Calculated properties

compound  space group  functional  calculated bandgap energy [eV]
C18H8S6  P21/c  HSE06  2.21